First-principles data

Calculations on orthorhombic ScNbIr2Sb2 in Pmn21, no. 31 with r2SCAN yield a C11 of 262 GPa, a C12 of 104 GPa, a C13 of 116 GPa, a C22 of 258 GPa, a C23 of 114 GPa and a C33 of 252 GPa. With r2SCAN+rVV10 with HSE06 band edges, we obtain for a substitutional Ni impurity at the Al site in tetragonal BaAl2Te4 in P4/nbm, no. 125 (Wyck. 2c, x/a = 0.75, y/b = 0.25, z/c = 0) a photoluminescence linewidth at 300 K for recombination of a conduction-band electron with the defect in charge state 0 of 0.32 eV. Calculations on monoclinic KLi2Sc3S6 in C2/m, no. 12 with r2SCAN yield a valence-band separation Ev1 − Ev2 of 0.00 eV. With r2SCAN+rVV10 shifted to the HSE06 gap, we obtain for LiTl3U3S8 in R-3m a no(589 nm) of 3.32 and an index of refraction for c-polarized light (589 nm) of 2.50. With r2SCAN, we obtain for a disordered solid solution of Al0.508Ag0.492 in Fm-3m, no. 225 a volume of 16 Å³ per atom. With PET-OMAD-S (machine-learned potential), we obtain for tetragonal InPO4 in I41/amd, no. 141 a Voigt–Reuss–Hill shear modulus of 62.34 GPa, a Young's modulus E in the Hill approximation of 164.1 GPa, a C11 of 236.1 GPa, a C12 of 41.34 GPa, a C13 of 125.6 GPa and a C33 of 384.4 GPa. With r2SCAN+U, we obtain for rhombohedral Cr2O3 in R-3c, no. 167 a phonon free energy Fph(50 K) of 79 meV per atom, a phonon free energy Fph(100 K) of 79 meV per atom, a phonon free energy Fph(200 K) of 74 meV per atom, a phonon free energy Fph(298 K) of 64 meV per atom, a phonon free energy Fph(600 K) of -2 meV per atom and a phonon free energy Fph(1000 K) of -143 meV per atom. Calculations on GaAlBi2 in R3m with HSE06+D3 yield a mass density of 7.00 g/cm3 and a decomposition energy ΔEd (compound minus competing phases) of 56 meV per atom. Calculations on Bi2ScAlO6 in P21/c with HSE06 yield an ion-clamped dielectric constant of 5.78, a refraction index of 2.40, a linear birefringence of 0.056, a sub-bandgap reflectance of 0.170 and an electronic polarizability of 17.5 Å³ per formula unit. With r2SCAN, we obtain for monoclinic Y2Ir2Cu in C2/c, no. 15 a plasma frequency of 2.92 eV, a r.m.s. Fermi speed of 3.69 ×10⁵ m/s, an interconnect figure of merit ρλ of 22.9 ×10⁻¹⁶ Ω m², a lowest free-carrier plasma energy of 2.43 eV, a plasma frequency along the direction where it is highest of 3.32 eV and a best-axis ρλ of 17.4 ×10⁻¹⁶ Ω m². Calculations on monoclinic Rb9Pt2C4I5 in C2/m, no. 12 with r2SCAN+rVV10 yield a bulk modulus B0 of 20 GPa. With r2SCAN+rVV10 shifted to the HSE06 gap, we obtain for monoclinic Na2H2P2O6·6H2O in C2/c, no. 15 a n (λ = 589 nm, E at 19° to c) of 1.52, a b-axis refractive index at 589 nm of 1.53 and a refractive index at 589 nm for light polarized at 44° to a of 1.54. When Na2H2P2O6(H2O)6 (phase not stated) is measured, the refractive index is 1.5041 (single crystal, at 589 nm, greatest principal value). With r2SCAN, we obtain for monoclinic Na3Mg2SbS6 in C2/m, no. 12 a volume of 20 Å³ per atom. Calculations on Ag6RhF12 in R-3 with r2SCAN yield a ⟨ωph⟩ of 200 cm⁻¹, a Debye temperature from the mean lattice vibrational frequency of 384 K, a largest phonon band gap of 79 cm⁻¹, a zero-point vibrational energy of 37.2 meV per atom and a specific heat at constant volume at 298 K of 0.438 J/g·K. Calculations on tetragonal MnNi2InN in P4/mmm, no. 123 with r2SCAN+SOC yield a magneto-crystalline anisotropy energy density K_MCA of -0.92 MJ/m³ and a MAE of -0.34 meV per magnetic atom. With r2SCAN shifted to the HSE06 gap, we obtain for orthorhombic YAgSnS3 in Pnma, no. 62 an index of refraction along a at a wavelength of 589 nm of 3.00, a b-axis refractive index at 589 nm of 3.34 and an index of refraction for c-polarized light (589 nm) of 3.62. With r2SCAN, we obtain for tetragonal Mo3Al2 in P4/mbm, no. 127 (at a pressure of 10 GPa) (remark: doubtful: two programs disagree under PBEsol) an extinction coefficient k at 589 nm of 2.287. With r2SCAN, we obtain for the (201) facet of cubic BaCuSi in P213, no. 198 (remark: on (201)) a r²SCAN barrier height Eb for dissociative chemisorption of gaseous NH3 of 0.00 eV. Calculations on CuAl2-type Ta2Ni in I4/mcm, no. 140 (at a temperature of 300 K) with r2SCAN yield a cubic force at classical thermal amplitudes (% of harmonic) of 11, a four-phonon percentage of the total scattering rate of heat-carrying phonons of 5 and a wave-like tunneling share of κL in percent of 0.00. With r2SCAN+U shifted to the HSE06 gap, we obtain for monoclinic CsLiCeCl5 in C2/c, no. 15 a n (λ = 589 nm, E at 13° to c) of 1.54, a refractive index at 589 nm for light polarized at 35° to a of 1.56 and a b-axis refractive index at 589 nm of 1.57. With r2SCAN+U, we obtain for monoclinic CoGaO3 in C2/m, no. 12 (nonmagnetic calculation) a formation enthalpy of -1.6 eV/atom. With r2SCAN, we obtain for LaYSi3 in Cmcm a nearest-neighbour spacing d(Si–Si) of 2.35 Å, an Y–Si nearest-neighbor distance of 2.93 Å and a La–Si nearest-neighbor distance of 3.17 Å. With r2SCAN+rVV10, we obtain for orthorhombic Y5BTe2 in Pbam, no. 55 a formation enthalpy of -0.9 eV/atom. With r2SCAN, we obtain for Sc2TaN3 in Pnma a C11 of 509 GPa, a C12 of 119 GPa, a C13 of 157 GPa, a C22 of 554 GPa, a C23 of 121 GPa and a C33 of 510 GPa. Calculations on orthorhombic SrAcPt2 in Amm2, no. 38 with r2SCAN yield a DOS at EF with SOC of 0.48 per eV per atom. Calculations on Au5AgSi in P4/mmm with TM (remark: doubtful) yield a density of states within about 0.2 eV of the Fermi energy of 0.336 states/eV per atom. Calculations on Nb2ZrVB3 in Cm with optB88-vdW yield a volume of 14 Å³ per atom. With r2SCAN, we obtain for orthorhombic FeRh6Ga5 in Cmmm, no. 65 a density of states at the Fermi energy of 0.31 per eV per atom. Calculations on rhombohedral BaAg2Au in R3m, no. 160 with r2SCAN yield a ρ × λ (worst axis) of 47.9 ×10⁻¹⁶ Ω m². With r2SCAN-L, we obtain for MnAl in Pm-3m (+0.5% biaxial strain in the (110) plane) a total magnetic moment per atom of 1.0 Bohr magnetons per atom. With r2SCAN+rVV10, we obtain for monoclinic K2TeS3 in P21/c, no. 14 a C44 of 15.4 GPa, a C55 of 7.0 GPa, a C66 of 5.6 GPa, a C15 of -1.6 GPa, a C25 of -1.9 GPa and a C35 of -2.3 GPa. With r2SCAN+U, we obtain for monoclinic FeCrV4O12 in C2, no. 5 a max. phonon frequency of 955 cm⁻¹, a zone-center wavenumber νLO of the highest longitudinal mode of 940 cm⁻¹, a ⟨ωph⟩ of 404 cm⁻¹, a Debye temperature from the mean lattice vibrational frequency of 775 K, a largest phonon band gap of 90 cm⁻¹ and a zero-point vibrational energy of 75.2 meV per atom.